- Mn1 Te2 (Pa-3): PBE volume of the conventional unit cell 298.6 Å³, number of formula units Z 4, volume per atom 24.89 Å³
- ZrRuIr2 (P4/mmm): MACE-MPA-0 (machine-learned potential) unit cell volume (Z = 1) 63.28 Å³
- Ga2 Se1 Si1 (I-42d): r2SCAN unit-cell volume (16 atoms) 370.4 Å³, volume per atom 23.15 Å³
- Li2SnN2 (P-3m1): PBEsol volume of the conventional unit cell (5 atoms) 50.08 Å³
- Ag2 In5 Na1 (Immm): r2SCAN unit cell volume 398.6 Å³, number of formula units Z 2, volume per atom 24.91 Å³
- CdO (F-43m): PET-MAD-S 1.6 (machine-learned potential) cell volume V 129.9 Å³, number of atoms in the cell 8
- KTl2CeOF5 (I4mm): r2SCAN conventional cell volume (Z = 2) 419.0 Å³
- Si6 Ta1 W2 (C222): PET-OMat-S (machine-learned potential) volume of the unit cell (Z = 2) 251.4 Å³